First-principles data

Task: estimate the PET-OMat-S (machine-learned potential) result for Ti4ZnCoN2 [Amm2].
Answer: unit-cell volume (Z = 2) 194.6 Å³

Q: What does DFT-r2SCAN give for GaSbO4·H2O [P-1, No. 2]?
A: The volume of the conventional unit cell is 194.4 Å³ and the number of atoms in the cell is 18.

Q: What does CHGNet 0.3.0 (machine-learned potential) give for K2La2Hf3O10 [I4/mmm, No. 139]?
A: The volume of the conventional unit cell (Z = 2) is 518.8 Å³.

Task: estimate the PET-MAD-S 1.6+D3(BJ) (machine-learned potential) result for Mg5Zn2O7 [I4/mmm, No. 139].
Answer: unit cell volume 259.8 Å³ and number of formula units Z 2

Task: estimate the r2SCAN+rVV10+SOC result for Ga3AlN2P2 [Amm2, No. 38].
Answer: volume of the conventional unit cell 242.8 Å³ and number of formula units Z 2

Task: estimate the DFT (LDA) result for WSn3S3Se5 [P3m1].
Answer: unit cell volume 264.8 Å³ and number of formula units Z 1

Task: estimate the PET-MAD-S 1.6 (machine-learned potential) result for Cs2ZnSnCl6 [Fm-3m, No. 225].
Answer: unit cell volume (Z = 4) 1175 Å³

Task: estimate the DFT-r2SCAN result for LaSiTe3 [P21/c, No. 14].
Answer: volume of the unit cell 657.2 Å³ and number of formula units Z 4

Q: What does r2SCAN+rVV10 give for CdZnSe2 [I-42d]?
A: The cell volume is 403.4 Å³ and the number of formula units Z is 4.

Task: estimate the DFT-PBE result for Al2O2Se [I4/mmm, No. 139].
Answer: unit cell volume 126.5 Å³, number of formula units Z 2 and volume per atom 12.65 Å³

Q: What does AM05 give for Cs2Ca2PAs [P4mm, No. 99]?
A: The unit cell volume is 211.8 Å³ and the number of formula units Z is 1.

Q: What does DFT-r2SCAN give for Zn4S2SeTe [R3m]?
A: The cell volume V (hexagonal axes) is 539.8 Å³ and the number of formula units Z is 3.